First-principles data

Cd₃SSeTe [P3m1], under biaxial strain of +1.5% in the (0001) plane by DFT (PBEsol) => lowest optical phonon at the zone centre (negative if imaginary) 28.43 cm⁻¹
Ta2RuAl [I4/mmm] by DFT (PBEsol) => lowest optical phonon at the zone centre (negative if imaginary) 87.64 cm⁻¹
ScCu2 [P6/mmm], at 3 GPa by r2SCAN meta-GGA => lowest optical phonon at the zone centre (negative if imaginary) 116.6 cm⁻¹
cuprite (cuprous oxide), under biaxial strain of -0.5% in the (001) plane by DFT (PBEsol) => lowest optical phonon at the zone centre (negative if imaginary) 64.33 cm⁻¹
rock salt titanium carbide, under biaxial strain of +1.6% in the (110) plane by r2SCAN meta-GGA => lowest optical phonon at the zone centre (negative if imaginary) 468.5 cm⁻¹
GaAs (gallium arsenide), under biaxial strain of +1.5% in the (110) plane by GFN1-xTB (tight binding) => lowest optical phonon at the zone centre (negative if imaginary) 200.4 cm⁻¹
chalcopyrite cadmium germanium arsenide, +1.5% biaxial (001) strain at constant perpendicular cell length by MACE-MPA-0 (machine-learned potential) => lowest optical phonon at the zone centre (negative if imaginary) 41.75 cm⁻¹
indium gallium phosphide (InGaP₂) [P4̄m2], fixed InGaAs₂ cell by DFT-LDA => lowest optical phonon at the zone centre (negative if imaginary) 87.00 cm⁻¹
calcium zinc oxide (CaZnO₂) [C2/m] by rigid-ion Morse (force field) => lowest optical phonon at the zone centre (negative if imaginary) -80.18 cm⁻¹
magnesium cadmium sulfide (MgCdS₂) [P3m1] by DFT (PBEsol) => lowest optical phonon at the zone centre (negative if imaginary) 59.42 cm⁻¹, mean lattice thermal conductivity at 300 K 12.18 W/(m K), lattice thermal conductivity across the c axis at 300 K 13.35 W/(m K), lattice thermal conductivity along the c axis at 300 K 9.833 W/(m K), mean lattice thermal conductivity at 300 K with a single isotope of each element 12.58 W/(m K)
hafnium tungsten carbide (HfWC) [P3m1] by PET-MAD-S 1.6 (machine-learned potential) => lowest optical phonon at the zone centre (negative if imaginary) 107.3 cm⁻¹
AlAs (aluminum arsenide), uniaxial strain ε = +4.5% along [001] by SevenNet-0 (machine-learned potential) => lowest optical phonon at the zone centre (negative if imaginary) 277.3 cm⁻¹
zirconium vanadium carbide (ZrV₂C₃) [I4/mmm] by r2SCAN meta-GGA => lowest optical phonon at the zone centre (negative if imaginary) 201.8 cm⁻¹
PtCu3As2 [P-4m2] by MACE-MPA-0 (machine-learned potential) => lowest optical phonon at the zone centre (negative if imaginary) 41.28 cm⁻¹
cubic lead fluoride, under biaxial strain of -1.5% in the (111) plane by DFT (PBEsol) => lowest optical phonon at the zone centre (negative if imaginary) 108.2 cm⁻¹, mean electronic relative permittivity 3.413, long-wavelength refractive index (mean over directions) 1.847, birefringence (extraordinary less ordinary index) -0.005 [expt.: unstrained PbF2 (Fm-3m): refractive index 1.766 (at 589 nm, cation coordination 8, mean if anisotropic); unstrained PbF2 (fluorite, Fm-3m): electronic permittivity 2.9 (approximate value)]
AlP₃Sb₂ [I4̄m2] by DFT (PBEsol) => lowest optical phonon at the zone centre (negative if imaginary) -40.41 cm⁻¹